DFT results

crystal; symmetry; functional; result
LiAuO2; #12; r²SCAN; "unit cell volume 90.24 Å³; number of formula units Z 2; volume per atom 11.28 Å³"
Zr3GaN; #63; HSE; "unit cell volume 340.7 Å³; number of formula units Z 4"
Ru3PdAl4; #47; r2SCAN+SOC; "unit cell volume 107.2 Å³; number of formula units Z 1; volume per atom 13.40 Å³"
rock-salt ScP; -; r2SCAN+rVV10; unit cell volume (8 atoms) 149.3 Å³